First-principles data

| Crystal | Space group | Case | Method | Outward shift δz of outer O atoms with respect to mid-slab [Å] |
|---|---|---|---|---|
| (0 0 1) CaSi2B2O8 surface | P-1, no. 2 | O termination above O and O | r²SCAN | -0.14 |